Simulation summary

Task: estimate the r²SCAN+U result for LiMg4AlV4O10 (P-1).
Answer: conventional cell volume (Z = 3) 565.8 Å³ and volume per atom 9.430 Å³

Task: estimate the Stillinger-Weber (force field) result for wurtzite gallium(III) nitride.
Answer: conventional cell volume 45.93 Å³ and number of atoms in the cell 4

Task: estimate the MS2 result for monoclinic AlScSi$_2$O$_7$ (C2).
Answer: conventional cell volume 230.1 Å³, number of formula units Z 2 and volume per atom 10.46 Å³

Q: What does r2SCAN meta-GGA give for orthorhombic Sn$_4$Ag$_4$Pr$_3$ (Immm)?
A: The conventional cell volume (Z = 2) is 542.5 Å³ and the volume per atom is 24.66 Å³.

Q: What does vdW-DF-C09 give for monoclinic PtHf$_3$Se$_6$Te$_2$ (P2/m)?
A: The conventional cell volume (Z = 1) is 300.9 Å³.

Task: estimate the GGA-PBEsol result for trigonal CsGeBiI$_6$ (P312).
Answer: conventional cell volume 442.0 Å³ and number of atoms in the cell 9

Q: What does rev-vdW-DF2 give for monoclinic In$_2$Li$_2$GeSe$_6$ (Cc)?
A: The conventional cell volume (44 atoms) is 1144 Å³ and the volume per atom is 26.01 Å³.

Q: What does GGA-PBEsol give for tetragonal indium monotelluride (I4/mcm)?
A: The conventional cell volume is 487.2 Å³ and the number of atoms in the cell is 16.